First-principles data

PbMnO3 (P63mc) / r²SCAN+U / volume of the conventional unit cell 138.1 Å³ / number of formula units Z 2 / volume per atom 13.81 Å³
LiPrPtSn (F-43m) / r2SCAN / volume of the conventional unit cell (Z = 4) 325.3 Å³ / volume per atom 20.33 Å³
CdZnS2 (I-42d) / r²SCAN+D3(BJ) / volume of the conventional unit cell 350.8 Å³ / number of atoms in the cell 16
AsF3 (P213) / r²SCAN+D4 / volume of the conventional unit cell (16 atoms) 296.0 Å³
tetragonal BaO2 (I4/mmm) / r²SCAN+rVV10 / volume of the conventional unit cell (Z = 2) 98.16 Å³ / volume per atom 16.36 Å³
HfSnCl8 (P2) / PBE+D3(BJ) / volume of the conventional unit cell 272.6 Å³ / number of formula units Z 1
In8Al (I4/mmm) / r2SCAN / volume of the conventional unit cell 454.9 Å³ / number of formula units Z 2
Fe5Si2S (P4/nmm) / r2SCAN / volume of the conventional unit cell (48 atoms) 616.3 Å³ / volume per atom 12.84 Å³
Nb3W4Mo (Cmm2) / PBE / volume of the conventional unit cell 268.1 Å³ / number of formula units Z 2
LiCaBi (Pnma) / r2SCAN / volume of the conventional unit cell 312.6 Å³ / number of formula units Z 4
Ac5OsS4 (I4/m) / r2SCAN / volume of the conventional unit cell (Z = 2) 591.0 Å³ / volume per atom 29.55 Å³
Ta7NbPt4 (I4mm) / PBEsol / volume of the conventional unit cell 403.9 Å³ / number of formula units Z 2
Li4Zr2Se3S3 (Cm) / r2SCAN / volume of the conventional unit cell 531.8 Å³ / number of formula units Z 2
Ta4WMo5 (P4/mmm) / MACE-MPA-0 (machine-learned potential) / volume of the conventional unit cell (10 atoms) 166.6 Å³
LaAuAl6 (P4/mmm) / r2SCAN / volume of the conventional unit cell 160.1 Å³ / number of formula units Z 1
Cd4S3Se (Cm) / PBEsol / volume of the conventional unit cell (16 atoms) 408.4 Å³
thortveitite-type In2Si2O7 / r²SCAN+rVV10 / volume of the conventional unit cell 261.8 Å³ / number of formula units Z 2
Ga2AlP2As (Imm2) / PBEsol / volume of the conventional unit cell 252.4 Å³ / number of atoms in the cell 12
MgSnO2 (P4mm) / r²SCAN+D3(BJ) / volume of the conventional unit cell 69.01 Å³ / number of formula units Z 1
ZrVSb (I4/mmm) / r2SCAN / volume of the conventional unit cell 234.1 Å³ / number of formula units Z 4 / volume per atom 19.51 Å³
CaCo3V4O12 (Im-3) / PBEsol (remark: doubtful) / volume of the conventional unit cell 375.8 Å³ / number of atoms in the cell 40
Li3VS3Se (R3m) / LDA / volume of the conventional unit cell (hexagonal axes) 589.5 Å³ / number of atoms in the cell 24
CdSnO3 (P21/m) / r2SCAN / volume of the conventional unit cell 149.9 Å³ / number of formula units Z 2
Ca2ScSbO6 (Fm-3m) / r2SCAN / volume of the conventional unit cell (40 atoms) 508.8 Å³ / volume per atom 12.72 Å³
CaBeH4 (I41/a) / r2SCAN / volume of the conventional unit cell 223.9 Å³ / number of atoms in the cell 24
HfZr2N (C2/m) / SevenNet-l3i5 (machine-learned potential) / volume of the conventional unit cell 144.8 Å³ / number of formula units Z 2
Sn3InN (Pm-3m) / r2SCAN / volume of the conventional unit cell (5 atoms) 111.2 Å³ / volume per atom 22.25 Å³
Cd3MgS2Te2 (R3m) / PBEsol / volume of the conventional unit cell (hexagonal axes, 24 atoms) 691.8 Å³
Hf3Nb3N (Fd-3m) / r2SCAN / volume of the conventional unit cell (112 atoms) 1950 Å³ / volume per atom 17.41 Å³
BaNa6P (R-3m) / WC / volume of the conventional unit cell (hexagonal axes) 913.9 Å³ / number of atoms in the cell 24
MgY3O (Pm-3m) / PBEsol / volume of the conventional unit cell (5 atoms) 109.1 Å³
Ba2Au3Al4Sn (P-4m2) / r2SCAN / volume of the conventional unit cell (Z = 1) 234.1 Å³